Calculated properties

- CrMnKCl6 (P-31c): r2SCAN+U+rVV10 E_form -1.68 eV atom⁻¹
- Zr7O8N4 (P1): r2SCAN meta-GGA volumetric mass density 5.87 g/cc, energy above the lowest-energy combination of other phases 16 meV per atom, cohesion energy 7.31 eV atom⁻¹